According to derived from a calculation of effective masses (r2SCAN on HSE06+D3's structure, without spin-orbit coupling), Ba3H4S5 [No. 164] has an average in-plane hole effective mass (r2SCAN) of 1.95 mₑ.

According to derived from a calculation of effective masses (r2SCAN on HSE06+D3's structure, without spin-orbit coupling), InAlSe3 [Cmc21] has an average in-plane hole effective mass (r2SCAN) of 1.22 mₑ.